## PdIn₃ [No. 63]
DFT-r2SCAN results
E_hull: 47 meV atom⁻¹
crystal binding energy relative to isolated atoms: 3.16 eV/atom
DOS(E_F): 0.29 per eV per atom
unrenormalized Sommerfeld coefficient γ_0: 2.76 mJ/(mol K²)
crystallographic density D_x: 8.63 g/cc

## Ca₃Zn₄Ga₂ [No. 12]
DFT-r2SCAN results
E_hull: 21 meV atom⁻¹
crystal binding energy relative to isolated atoms: 2.39 eV/atom
DOS(E_F): 0.40 per eV per atom
unrenormalized Sommerfeld coefficient γ_0: 8.46 mJ/(mol K²)
crystallographic density D_x: 4.55 g/cc

## magnesium telluride (MgTe) [No. 216]
r2SCAN+rVV10, quasi-harmonic to first order, at constant pressure, with the electrons' part, if any results
constant-pressure heat capacity C_p at room temperature computed with the r2SCAN functional: 47.0 J/(mol K)

## Sc₄Pd₃In [No. 166]
PBEsol+DMFT results
electronic heat capacity coefficient: 10.520 mJ/(mol K²)